Task: estimate the r2SCAN+U shifted to the HSE06 gap result for ZnNiSnO4 (space group Imma).
Answer: theoretical absorption onset relative to the band gap 1.25 eV, direct absorption onset at α = 10 μm⁻¹ 4.56 eV, absorption coefficient at 589 nm from direct transitions 0.00 per μm and ideal PCE at 0.5 μm absorber thickness (direct transitions only) 0.8 %

Task: estimate the r2SCAN+U shifted to the HSE06 gap result for LiPdCrO4 (space group Imma).
Answer: theoretical absorption onset relative to the band gap 0.47 eV, direct absorption onset at α = 10 μm⁻¹ 2.90 eV, absorption coefficient at 589 nm from direct transitions 0.00 per μm and ideal PCE at 0.5 μm absorber thickness (direct transitions only) 9.1 %

Task: estimate the r2SCAN+rVV10 shifted to the HSE06 gap result for Rb2CdThSe4 (space group P2/m).
Answer: theoretical absorption onset relative to the band gap 0.42 eV, direct absorption onset at α = 10 μm⁻¹ 3.25 eV, absorption coefficient at 589 nm from direct transitions 0.00 per μm and ideal PCE at 0.5 μm absorber thickness (direct transitions only) 6.7 %

Q: What does r2SCAN+rVV10 shifted to the HSE06 gap give for K4NiAs2 (space group R-3m)?
A: The theoretical absorption onset relative to the band gap is 0.11 eV, the direct absorption onset at α = 10 μm⁻¹ is 2.06 eV and the ideal PCE at 0.5 μm absorber thickness (direct transitions only) is 25.4 %.

Q: What does r2SCAN+rVV10 shifted to the HSE06 gap give for LaMg3Bi3 (space group R-3)?
A: The theoretical absorption onset relative to the band gap is 0.34 eV, the direct absorption onset at α = 10 μm⁻¹ is 1.65 eV, the absorption coefficient at 589 nm from direct transitions is 36 per μm and the ideal PCE at 0.5 μm absorber thickness (direct transitions only) is 22.7 %.

Q: What does r2SCAN+rVV10 shifted to the HSE06 gap give for Ag2CdGeTeSe3 (space group Cm)?
A: The theoretical absorption onset relative to the band gap is 0.05 eV, the direct absorption onset at α = 10 μm⁻¹ is 1.90 eV, the absorption coefficient at 589 nm from direct transitions is 12 per μm and the ideal PCE at 0.5 μm absorber thickness (direct transitions only) is 21.8 %.

Q: What does r2SCAN+U shifted to the HSE06 gap give for KSrCrO4 (space group Pnma)?
A: The theoretical absorption onset relative to the band gap is 0.15 eV, the direct absorption onset at α = 10 μm⁻¹ is 4.06 eV, the absorption coefficient at 589 nm from direct transitions is 0.0070 per μm and the ideal PCE at 0.5 μm absorber thickness (direct transitions only) is 11.2 %.

Q: What does r2SCAN+U shifted to the HSE06 gap give for CrSbF4 (space group Pmn21)?
A: The theoretical absorption onset relative to the band gap is 0.45 eV, the direct absorption onset at α = 10 μm⁻¹ is 2.19 eV, the absorption coefficient at 589 nm from direct transitions is 0.00 per μm and the ideal PCE at 0.5 μm absorber thickness (direct transitions only) is 14.5 %.

Task: estimate the r2SCAN+U+rVV10 shifted to the HSE06 gap result for WSe6ICl6 (space group P-1).
Answer: theoretical absorption onset relative to the band gap 0.16 eV, direct absorption onset at α = 10 μm⁻¹ 1.93 eV, absorption coefficient at 589 nm from direct transitions 18 per μm and ideal PCE at 0.5 μm absorber thickness (direct transitions only) 26.8 %

Q: What does r2SCAN shifted to the HSE06 gap give for CsNiHfS3 (space group P-1)?
A: The theoretical absorption onset relative to the band gap is 0.02 eV, the direct absorption onset at α = 10 μm⁻¹ is 1.71 eV, the absorption coefficient at 589 nm from direct transitions is 11 per μm and the ideal PCE at 0.5 μm absorber thickness (direct transitions only) is 30.2 %.

Task: estimate the r2SCAN shifted to the HSE06 gap result for CdGeAsP (space group Cc).
Answer: theoretical absorption onset relative to the band gap 0.24 eV, direct absorption onset at α = 10 μm⁻¹ 2.16 eV, absorption coefficient at 589 nm from direct transitions 8.1 per μm and ideal PCE at 0.5 μm absorber thickness (direct transitions only) 26.8 %

Q: What does r2SCAN shifted to the HSE06 gap give for Ba7EuIr2O12 (space group R32)?
A: The theoretical absorption onset relative to the band gap is 0.02 eV and the direct absorption onset at α = 10 μm⁻¹ is 1.20 eV.

Q: What does r2SCAN shifted to the HSE06 gap give for chalcopyrite MgSnP2?
A: The theoretical absorption onset relative to the band gap is 0.10 eV, the direct absorption onset at α = 10 μm⁻¹ is 2.80 eV, the absorption coefficient at 589 nm from direct transitions is 0.18 per μm and the ideal PCE at 0.5 μm absorber thickness (direct transitions only) is 18.1 %.

Task: estimate the r2SCAN shifted to the HSE06 gap result for Ba2PuTaO6 (space group C2/m).
Answer: theoretical absorption onset relative to the band gap 0.10 eV, direct absorption onset at α = 10 μm⁻¹ 2.84 eV, absorption coefficient at 589 nm from direct transitions 0.00 per μm and ideal PCE at 0.5 μm absorber thickness (direct transitions only) 9.5 %

Q: What does r2SCAN shifted to the HSE06 gap give for Hg3AsO4 (space group P21/c)?
A: The theoretical absorption onset relative to the band gap is 1.06 eV, the direct absorption onset at α = 10 μm⁻¹ is 3.47 eV, the absorption coefficient at 589 nm from direct transitions is 0.00 per μm and the ideal PCE at 0.5 μm absorber thickness (direct transitions only) is 4.9 %.

Q: What does r2SCAN shifted to the HSE06 gap give for DyBi2O4I (space group P4/mmm) (remark: 4f levels left out)?
A: The theoretical absorption onset relative to the band gap is 0.54 eV, the direct absorption onset at α = 10 μm⁻¹ is 3.56 eV, the absorption coefficient at 589 nm from direct transitions is 0.00 per μm and the ideal PCE at 0.5 μm absorber thickness (direct transitions only) is 6.5 %.

Q: What does r2SCAN shifted to the HSE06 gap give for HoPaN2Se (space group I4mm) (remark: 4f levels left out)?
A: The theoretical absorption onset relative to the band gap is 0.09 eV, the direct absorption onset at α = 10 μm⁻¹ is 2.97 eV, the absorption coefficient at 589 nm from direct transitions is 0.00 per μm and the ideal PCE at 0.5 μm absorber thickness (direct transitions only) is 9.0 %.

Q: What does r2SCAN+rVV10 shifted to the HSE06 gap give for C6H8CuIN2 (space group P21/c)?
A: The theoretical absorption onset relative to the band gap is 0.55 eV, the direct absorption onset at α = 10 μm⁻¹ is 3.02 eV, the absorption coefficient at 589 nm from direct transitions is 0.00 per μm and the ideal PCE at 0.5 μm absorber thickness (direct transitions only) is 11.2 %.

Q: What does r2SCAN shifted to the HSE06 gap give for Ag2Ga2TeS3 (space group C2)?
A: The theoretical absorption onset relative to the band gap is 0.14 eV, the direct absorption onset at α = 10 μm⁻¹ is 3.12 eV, the absorption coefficient at 589 nm from direct transitions is 1.4 per μm and the ideal PCE at 0.5 μm absorber thickness (direct transitions only) is 20.7 %.

Q: What does r2SCAN shifted to the HSE06 gap give for Ra2PtH4 (space group I4/mmm)?
A: The theoretical absorption onset relative to the band gap is 0.07 eV, the direct absorption onset at α = 10 μm⁻¹ is 2.59 eV, the absorption coefficient at 589 nm from direct transitions is 0.00 per μm and the ideal PCE at 0.5 μm absorber thickness (direct transitions only) is 10.7 %.

Q: What does r2SCAN+rVV10 shifted to the HSE06 gap give for Ba4SiAs4 (space group P42/nmc)?
A: The theoretical absorption onset relative to the band gap is 0.48 eV, the direct absorption onset at α = 10 μm⁻¹ is 1.72 eV, the absorption coefficient at 589 nm from direct transitions is 15 per μm and the ideal PCE at 0.5 μm absorber thickness (direct transitions only) is 19.4 %.

Task: estimate the r2SCAN+rVV10 shifted to the HSE06 gap result for K2MnZr2S6 (space group C2/m).
Answer: theoretical absorption onset relative to the band gap 0.15 eV, direct absorption onset at α = 10 μm⁻¹ 2.61 eV, absorption coefficient at 589 nm from direct transitions 0.00 per μm and ideal PCE at 0.5 μm absorber thickness (direct transitions only) 15.7 %

Q: What does r2SCAN+rVV10 shifted to the HSE06 gap give for LiScI4 (space group C2/m)?
A: The theoretical absorption onset relative to the band gap is 0.03 eV, the direct absorption onset at α = 10 μm⁻¹ is 3.41 eV, the absorption coefficient at 589 nm from direct transitions is 0.00 per μm and the ideal PCE at 0.5 μm absorber thickness (direct transitions only) is 8.3 %.

Q: What does r2SCAN+rVV10 shifted to the HSE06 gap give for copper tungsten selenide (Cu2WSe4) (space group P-42m)?
A: The theoretical absorption onset relative to the band gap is 0.60 eV, the direct absorption onset at α = 10 μm⁻¹ is 2.71 eV, the absorption coefficient at 589 nm from direct transitions is 0.00 per μm and the ideal PCE at 0.5 μm absorber thickness (direct transitions only) is 12.4 %.